Calculated properties

3C-carborundum (F-43m, no. 216)
functional: DFT (r2SCAN)
rms displacement along one axis at 298 K (Si): 0.049 Å
rms displacement along one axis at 298 K (C): 0.054 Å

LaYO4 (Cm, no. 8)
functional: DFT (r2SCAN)
rms displacement along one axis at 298 K (La): 0.066 Å
rms displacement along one axis at 298 K (Y): 0.068 Å
rms displacement along one axis at 298 K (O): 0.083 Å

MgSrSi (Pnma, no. 62)
functional: DFT (r2SCAN)
rms displacement along one axis at 298 K (Sr): 0.100 Å
rms displacement along one axis at 298 K (Mg): 0.103 Å
rms displacement along one axis at 298 K (Si): 0.093 Å

AlBiTeO6 (P-31c, no. 163)
functional: DFT (r2SCAN)
rms displacement along one axis at 298 K (Bi): 0.076 Å
rms displacement along one axis at 298 K (Al): 0.066 Å
rms displacement along one axis at 298 K (Te): 0.056 Å
rms displacement along one axis at 298 K (O): 0.079 Å

YNi2B2C (yttrium nickel borocarbide) (I4/mmm, no. 139)
functional: DFT (r2SCAN)
rms displacement along one axis at 298 K (Y): 0.068 Å
rms displacement along one axis at 298 K (Ni): 0.066 Å
rms displacement along one axis at 298 K (B): 0.079 Å
rms displacement along one axis at 298 K (C): 0.074 Å

NaYO2 (C2/c)
functional: DFT (r2SCAN)
rms displacement along one axis at 298 K (Na): 0.113 Å
rms displacement along one axis at 298 K (Y): 0.065 Å
rms displacement along one axis at 298 K (O): 0.078 Å

Sr4GaRuO8 (Cmmm)
functional: DFT (r2SCAN)
rms displacement along one axis at 298 K (Sr): 0.079 Å
rms displacement along one axis at 298 K (Ga): 0.061 Å
rms displacement along one axis at 298 K (Ru): 0.054 Å
rms displacement along one axis at 298 K (O): 0.089 Å

PtSiS (Pca2_1, no. 29)
functional: DFT (r2SCAN)
rms displacement along one axis at 298 K (Pt): 0.054 Å
rms displacement along one axis at 298 K (Si): 0.062 Å
rms displacement along one axis at 298 K (S): 0.062 Å

BaMn(SeO4)2 (R-3)
functional: r2SCAN+U
rms displacement along one axis at 298 K (Ba): 0.110 Å
rms displacement along one axis at 298 K (Mn): 0.097 Å
rms displacement along one axis at 298 K (Se): 0.088 Å
rms displacement along one axis at 298 K (O): 0.117 Å

AlSr3P3 (Pnma, no. 62)
functional: r2SCAN+rVV10
rms displacement along one axis at 298 K (Sr): 0.100 Å
rms displacement along one axis at 298 K (Al): 0.090 Å
rms displacement along one axis at 298 K (P): 0.093 Å

Ba4RhO6 (R-3c)
functional: DFT (r2SCAN)
rms displacement along one axis at 298 K (Ba): 0.090 Å
rms displacement along one axis at 298 K (Rh): 0.066 Å
rms displacement along one axis at 298 K (O): 0.094 Å

SrFe2P4O14 (P-1, no. 2)
functional: r2SCAN+U
rms displacement along one axis at 298 K (Sr): 0.121 Å
rms displacement along one axis at 298 K (Fe): 0.073 Å
rms displacement along one axis at 298 K (P): 0.072 Å
rms displacement along one axis at 298 K (O): 0.097 Å

AuSb2Xe2F12 (P-1, no. 2)
functional: r2SCAN+rVV10
rms displacement along one axis at 298 K (Au): 0.149 Å
rms displacement along one axis at 298 K (Sb): 0.148 Å
rms displacement along one axis at 298 K (Xe): 0.170 Å
rms displacement along one axis at 298 K (F): 0.191 Å

SrSi2B2O8 (Pnma)
functional: DFT (r2SCAN)
rms displacement along one axis at 298 K (Sr): 0.080 Å
rms displacement along one axis at 298 K (Si): 0.059 Å
rms displacement along one axis at 298 K (B): 0.068 Å
rms displacement along one axis at 298 K (O): 0.083 Å

monoclinic AlGaO3 (C2/m, no. 12)
functional: DFT (r2SCAN)
rms displacement along one axis at 298 K (Ga): 0.060 Å
rms displacement along one axis at 298 K (Al): 0.060 Å
rms displacement along one axis at 298 K (O): 0.067 Å

LaNiO4 (P-1, no. 2)
functional: r2SCAN+U
rms displacement along one axis at 298 K (La): 0.078 Å
rms displacement along one axis at 298 K (Ni): 0.077 Å
rms displacement along one axis at 298 K (O): 0.094 Å